First-principles data

Formula, Symmetry, Functional, Result
Mn6N, C2/m, r²SCAN, shear modulus 68.8 GPa; Young's modulus 163 GPa; Poisson ratio 0.18; density 6.19 g/cm³; hydrostatic bulk modulus 85.6 GPa; universal anisotropy index 0.13
Ba2InBi2, P4/mbm, r2SCAN+rVV10, shear modulus 14.9 GPa; Young's modulus 38.7 GPa; Poisson ratio 0.30; density 7.01 g/cm³; hydrostatic bulk modulus 31.7 GPa; universal anisotropy index 1.0
Ca2Ge7O16, P-4b2, r²SCAN, shear modulus 35 GPa; Young's modulus 97 GPa
C14H18N12NiO8, P-1, r2SCAN+rVV10, shear modulus 7.0 GPa; Young's modulus 18.2 GPa; Poisson ratio 0.31; density 1.78 g/cm³; hydrostatic bulk modulus 13.4 GPa; universal anisotropy index 6.6
La4Cu4O4SeS3, P4mm, r²SCAN, shear modulus 42.5 GPa; Young's modulus 110 GPa; Poisson ratio 0.29; density 6.32 g/cm³; hydrostatic bulk modulus 86.1 GPa; universal anisotropy index 0.34
MoCo2Ir, Amm2, r²SCAN, shear modulus 140 GPa; Young's modulus 356 GPa; Poisson ratio 0.27; density 13.3 g/cm³; hydrostatic bulk modulus 261 GPa; universal anisotropy index 0.13
Y3IrO6, R-3, r²SCAN, shear modulus 37.0 GPa; Young's modulus 99.2 GPa; Poisson ratio 0.34; density 6.83 g/cm³; hydrostatic bulk modulus 46.6 GPa; universal anisotropy index 14
Nb2Ni3Rh3, Pmmm, r²SCAN, shear modulus 119 GPa; Young's modulus 309 GPa; Poisson ratio 0.29; density 10.4 g/cm³; hydrostatic bulk modulus 249 GPa; universal anisotropy index 0.36
YPdCuZn, R3m, r²SCAN, shear modulus 33.3 GPa; Young's modulus 88.8 GPa; Poisson ratio 0.33; density 7.45 g/cm³; hydrostatic bulk modulus 85.7 GPa; universal anisotropy index 0.70
Cr4OF11, C2, r2SCAN+U, shear modulus 50.9 GPa; Young's modulus 114 GPa; Poisson ratio 0.12; density 3.93 g/cm³; hydrostatic bulk modulus 45.1 GPa; universal anisotropy index 2.7
Ca3Y4S8, C2/m, r²SCAN, shear modulus 46.2 GPa; Young's modulus 113 GPa; Poisson ratio 0.22; density 3.49 g/cm³; hydrostatic bulk modulus 68.5 GPa; universal anisotropy index 0.52
C24H34N2O2Si2, P-1, r2SCAN+rVV10, shear modulus 4.7 GPa; Young's modulus 12.5 GPa; Poisson ratio 0.32; density 1.28 g/cm³; hydrostatic bulk modulus 11.0 GPa; universal anisotropy index 2.1
YPtB4, I4/mmm, r²SCAN, shear modulus 128 GPa; Young's modulus 318 GPa; Poisson ratio 0.24; density 8.17 g/cm³; hydrostatic bulk modulus 207 GPa; universal anisotropy index 0.39
FeRh4Al5, P4/mmm, r²SCAN, shear modulus 124 GPa; Young's modulus 305 GPa; Poisson ratio 0.23; density 7.79 g/cm³; hydrostatic bulk modulus 190 GPa; universal anisotropy index 0.03
CaIr2O6, P-31m, r²SCAN, shear modulus 48 GPa; Young's modulus 126 GPa
Sc3NbMn8, P1, r²SCAN, shear modulus 61.2 GPa; Young's modulus 141 GPa; Poisson ratio 0.15; density 5.65 g/cm³; hydrostatic bulk modulus 68.1 GPa; universal anisotropy index 0.07
La6N5F, C2/m, r²SCAN, shear modulus 63.0 GPa; Young's modulus 160 GPa; Poisson ratio 0.27; density 6.92 g/cm³; hydrostatic bulk modulus 117 GPa; universal anisotropy index 0.07
KAsOF4, P21/c, r²SCAN, shear modulus 10.9 GPa; Young's modulus 27.4 GPa; Poisson ratio 0.25; density 3.45 g/cm³; hydrostatic bulk modulus 16.3 GPa; universal anisotropy index 1.8
SrRu2C2, Fddd, r²SCAN, shear modulus 72.5 GPa; Young's modulus 193 GPa; Poisson ratio 0.33; density 7.42 g/cm³; hydrostatic bulk modulus 194 GPa; universal anisotropy index 0.48
Sc5ZrIn6, Immm, r²SCAN, shear modulus 45.9 GPa; Young's modulus 115 GPa; Poisson ratio 0.25; density 6.26 g/cm³; hydrostatic bulk modulus 76.1 GPa; universal anisotropy index 0.55
Sr3Rh2O6, R-3c, r²SCAN, shear modulus 62.7 GPa; Young's modulus 161 GPa; Poisson ratio 0.29; density 6.34 g/cm³; hydrostatic bulk modulus 126 GPa; universal anisotropy index 0.42
Ca2Rh3P3, Immm, r²SCAN, shear modulus 67.7 GPa; Young's modulus 173 GPa; Poisson ratio 0.28; density 5.95 g/cm³; hydrostatic bulk modulus 128 GPa; universal anisotropy index 0.20
MnFePo2, Pccm, r2SCAN+rVV10, shear modulus 13 GPa; Young's modulus 33 GPa
Ba2InZrO6, Fm-3m, r²SCAN, shear modulus 68.0 GPa; Young's modulus 174 GPa; Poisson ratio 0.28; density 6.35 g/cm³; hydrostatic bulk modulus 130 GPa; universal anisotropy index 0.13